cubic Ca-Y-Ni compound CaY12Ni6 (space group No. 204)
functional: DFT (r2SCAN)
magnon bandwidth: 28 meV

Sc2Zr (space group R32)
functional: DFT (r2SCAN)
magnon bandwidth: 262 meV